At the r2SCAN level, O12 Tl6 U1 in R-3 shows a bulk modulus of 133 GPa.
At the HSE06 level, K4 O10 P2 U1 in P42/nmc shows an electronic permittivity of 2.51, a refractive index of 1.59, a birefringence of 0.025, a reflectance below the gap of 0.051 and an electronic polarisability of 22.6 Å³ per formula unit.
According to HSE06, Ba6PtTi5O18 in P3m1 has a volume of 13.3 Å³ per atom.
At the HSE06 level, Cr1 O6 Pd1 Ti1 in P42nm shows a theoretical least direct gap of 1.95 eV.
At the r2SCAN level, WRh2Al in P4/mmm shows a bulk modulus of 264 GPa.
At the r2SCAN level, Ca1 P2 Pd2 in P4/nmm shows a permittivity at 633 nm (ε1) of -9.0 and a permittivity at 633 nm (ε2) of 10.
According to r2SCAN, Ag3 Cu1 F7 in Cm has an elastic constant (C11) of 110 GPa, an elastic constant (C12) of 50.7 GPa, an elastic constant (C13) of 55.1 GPa, an elastic constant (C22) of 78.0 GPa, an elastic constant (C23) of 63.1 GPa and an elastic constant (C33) of 89.3 GPa.
At the r²SCAN with HSE06 band edges level, Si-site Al in monoclinic La2SiO5 (in the growth limit that most favours this defect) (remark: further charges may be stable) shows a formation energy with Fermi level at valence band top (charge +1) of 2.13 eV, a formation energy with Fermi level at valence band top (charge 0) of 1.73 eV and a formation energy with Fermi level at valence band top (charge -1) of 2.70 eV.
At the r2SCAN level, the (111) surface of beta′-AgZn in Pm-3m (ending in half a plane of Zn over Ag) shows a work function of 4.33 eV.
At the r²SCAN+U level, Bi2 Ce1 O4 Te1 in P4/mmm shows a reflectance (450 nm) of 38 %, a reflectance (550 nm) of 32 %, a reflectance (633 nm) of 33 % and a reflectance (650 nm) of 33 %.
At the MACE-MPA-0 (machine-learned potential) level, Cu1 La1 S2 in P3m1 shows a formation energy of -1.37 eV per atom.
At the r2SCAN level, a F–Li defect pair (F_N–Li_Ga) in Ga1 N1 shows a lowest energy found relative to the nearest pair (charge 0, 3.23 Å apart) of 1.08 eV, a lowest energy found relative to the nearest pair (charge 0, 3.73 Å apart) of 1.32 eV, a lowest energy found relative to the nearest pair (charge 0, 3.74 Å apart) of 1.33 eV and a lowest energy found relative to the nearest pair (charge 0, 4.54 Å apart) of 1.36 eV.
According to HSE06, Fe in R-3m has a density of states within about 0.2 eV of the Fermi level of 0.829 states/eV per atom and a mean Fermi velocity of 4.665 10⁵ m/s.
According to r²SCAN + spin-orbit coupling, hole carriers in Ag1 O8 Rh1 S2 in C2/m has a Seebeck coefficient at 900 K (doping 1e+18 per cm³) of 774 μV/K, a Seebeck coefficient at 900 K (doping 1e+19 per cm³) of 584 μV/K, a Seebeck coefficient at 900 K (doping 1e+20 per cm³) of 386 μV/K and a Seebeck coefficient at 900 K (doping 1e+21 per cm³) of 187 μV/K.
At the PBEsol level, Ta5Ge in Cmmm shows a density of states within about 0.4 eV of the Fermi level of 0.812 states/eV per atom.
According to r²SCAN+rVV10, monolayer MoSi2N4 on RuAl(110) has a unrelaxed work of separation of 0.415 J/m², a spacing of 3.32 Å, a work function of the contact of 4.88 eV and a change of vacuum level on adding the sheet of -0.761 eV.
According to r²SCAN with HSE06 band edges, a H interstitial defect in Al2 Mg1 O6 Ti1 in R3 (in the growth limit that most favours this defect) has a formation energy with Fermi level in mid gap of 0.85 eV.
At the r²SCAN+rVV10 level, Cu2 Ni1 S5 W1 in Ibam shows a net magnetic moment of 0.00 μB per atom.
According to r²SCAN+U, orthoferrite YFeO3 (300 K) has a cubic forces at classical thermal displacements percent of harmonic of 14, a four phonon percent of heat carrying phonons scattering of 8 and a tunnelling percent of conductivity of 10.
According to r2SCAN, Ga5 Ni6 in C2/m has a states at the Fermi level per eV per atom of its element (Ni 3d) of 0.55, a states at the Fermi level per eV per atom of its element (Ga 4s) of 0.037 and a states at the Fermi level per eV per atom of its element (Ga 4p) of 0.25.
According to HSE06, F6 Fr2 Si1 in Fm-3m has a theoretical least direct gap of 8.73 eV, a theoretical band gap with spin-orbit coupling of 8.45 eV and a theoretical least direct gap with spin-orbit coupling of 8.51 eV.
At the r²SCAN with HSE06's shift level, a-Ge24Te76 (remark: a learned potential made the glass) shows a refractive index at 1550 nm of 4.216.
At the r2SCAN level, Al1 Co2 Si2 in P-3m1 shows a shear modulus of 113 GPa, a Young's modulus of 285 GPa, a Poisson ratio of 0.26, a density of 5.55 g/cm³, a hydrostatic bulk modulus of 195 GPa and a universal anisotropy index of 0.21.
At the HSE06 + spin-orbit coupling level, electrons in In2Te2Se in I41md shows a highest power factor over relaxation time (300 K) of 11 ×10¹⁰ W/(m K² s), a highest power factor over relaxation time (600 K) of 26 ×10¹⁰ W/(m K² s) and a highest power factor over relaxation time (900 K) of 37 ×10¹⁰ W/(m K² s).
According to HSE06, Ag1 Er1 Pb1 in P-62m has a undoped conductivity over relaxation time (300 K) of 46 ×10¹⁸ per Ω m s, a undoped conductivity over relaxation time (600 K) of 48 ×10¹⁸ per Ω m s and a undoped conductivity over relaxation time (900 K) of 51 ×10¹⁸ per Ω m s.
At the MACE-MPA-0 (machine-learned potential) level, Y2Rh3Cu in R-3m shows a bulk modulus of 124 GPa.
At the r²SCAN+rVV10 level, KSc(C2O4)2·2H2O in P6222 shows a volume of 12.8 Å³ per atom.
At the r2SCAN level, Pb1 Pt1 Ti1 in F-43m (remark: with spin-orbit coupling) shows an energy above competing phases of 60 meV/atom.
According to r²SCAN+DMFT at 600 K, Na1 Ni4 O8 in C2/m (double counting: following, bands: r2scan, kelvin: 600) has a magnetic ions' share of the states at the poorer edge of the gap by DMFT, taken as 0 if there is no gap or a wide band sets it of 0.00 %.
At the r2SCAN level, Sr2AlSi3 in Imm2 shows a resistivity times mean free path along worst axis of 31.1 ×10⁻¹⁶ Ω m².
At the PBEsol level, Zr3Sn3Ta2N2 in Fmmm shows an elastic Debye temperature of 329.1 K.
According to r2SCAN, Bi1 In2 Pt8 in P4/mmm has a unscreened plasma energy of free electrons of 3.33 eV, a least unscreened plasma energy over polarisations of 3.24 eV, a lowest plasmon of 22.06 eV, a plasmonic quality −ε1/ε2 at 633 nm of 0.33, a sunlight absorbed by an opaque piece of 34 % and a daylight through a 10 nm film of 16 %.